DFT-r2SCAN run on rhombohedral Y8SiSe4S3 (R-3m, #166) finished: states at the Fermi level = 0.39 per eV per atom